Calculated properties

Al3PAs2 (I-4m2) by SevenNet-0+D3(BJ) (machine-learned potential) -> cell volume 262.4 Å³, number of formula units Z 2
SrPtI6 (R-3m) by PET-OMat-S+D3(BJ) (machine-learned potential) -> cell volume (hexagonal axes, 24 atoms) 1013 Å³
tetragonal GaAlS2Te (P43) by r²SCAN -> cell volume (20 atoms) 516.6 Å³
tetragonal Ir5Ru4 (I4/mmm) by GGA-PBEsol -> cell volume (Z = 2) 247.0 Å³
cubic HfCaO3 by r²SCAN (remark: doubtful) -> cell volume 67.36 Å³, number of atoms in the cell 5
cubic SnZnRhIr (F-43m) by GGA-PBEsol -> cell volume 239.3 Å³, number of formula units Z 4
WSi3 (I4/mmm) by r²SCAN -> cell volume 2309 Å³, number of formula units Z 40, volume per atom 14.43 Å³
cubic diamond (C) by rev-vdW-DF2 -> cell volume 45.46 Å³, number of atoms in the cell 8
Ta2WCN2 (Pm) by PET-OMAD-S (machine-learned potential) -> cell volume (Z = 1) 67.22 Å³
monoclinic NbWS2TeSe (Pm) by rVV10 -> cell volume (Z = 2) 263.4 Å³, volume per atom 21.95 Å³
CdHgS2 (P3m1) by CHGNet 0.3.0 (machine-learned potential) -> cell volume 213.0 Å³, number of formula units Z 2
orthorhombic TaScLi2 (Pmm2) by vdW-DF2 -> cell volume 78.83 Å³, number of atoms in the cell 4
rhombohedral RhNiSr3O6 (R-3c) by PBE+U -> cell volume (hexagonal axes) 904.9 Å³, number of atoms in the cell 66
tetragonal Ag4HfSc3 (P4/mmm) by optPBE-vdW -> cell volume 161.5 Å³, number of atoms in the cell 8, volume per atom 20.18 Å³
Mg2SbAsSe6 (R3) by HSE06+D3 -> cell volume (hexagonal axes, Z = 3) 785.0 Å³, volume per atom 26.17 Å³
triclinic Zn4Cd2TeSSe4 (P1) by GGA-PBEsol -> cell volume (Z = 1) 293.2 Å³
monoclinic Rh3Ba4O10 (P21/c) by r²SCAN -> cell volume (Z = 2) 508.0 Å³, volume per atom 14.94 Å³
monoclinic Zr2Y2Ba3Si16N28 (Cm) by r²SCAN -> cell volume 1211 Å³, number of formula units Z 2
orthorhombic Mn4CsAsSe3 (Amm2) by HSE -> cell volume 576.9 Å³, number of formula units Z 2, volume per atom 32.05 Å³
stannite SnHgCu2Se4 (I-42m) by PET-MAD-S 1.6 (machine-learned potential) -> cell volume (16 atoms) 396.0 Å³
Ni2C (I4/mcm) by PET-OMat-S (machine-learned potential) -> cell volume (Z = 4) 104.7 Å³
monoclinic Y8As3S4 (C2/m) by r²SCAN -> cell volume (30 atoms) 714.6 Å³, volume per atom 23.82 Å³
monoclinic WTaO5 (C2/c) by GAM (remark: doubtful: it relaxed to a cell whose proportions differ from the given one's by over 8%) -> cell volume 351.3 Å³, number of atoms in the cell 28
rhombohedral NbBSe (R-3m) by r²SCAN+rVV10 -> cell volume (hexagonal axes) 272.4 Å³, number of formula units Z 6, volume per atom 15.14 Å³
tetragonal ZrPt8 (I4/mmm) by r²SCAN+SOC -> cell volume (Z = 2) 282.8 Å³, volume per atom 15.71 Å³
orthorhombic Hf2TiGe6 (C222) by r²SCAN -> cell volume 306.4 Å³, number of atoms in the cell 18, volume per atom 17.02 Å³
trigonal Zn7CdS6Se2 (P3m1) by Stillinger-Weber (force field) -> cell volume 339.1 Å³, number of atoms in the cell 16
trigonal Al2InSb3 (P3m1) by GGA-PBE -> cell volume 193.2 Å³, number of formula units Z 1
hexagonal AmO3H3 (P63/m) by r²SCAN -> cell volume (14 atoms) 133.1 Å³
cubic PtZrGe (F-43m) by GGA-PBEsol -> cell volume (Z = 4) 230.1 Å³, volume per atom 19.18 Å³
monoclinic Tb5CsS8 (C2/m) by r²SCAN+rVV10 -> cell volume 760.8 Å³, number of formula units Z 2, volume per atom 27.17 Å³
orthorhombic ThSi (Pnma) by MS2 -> cell volume (Z = 4) 188.9 Å³, volume per atom 23.61 Å³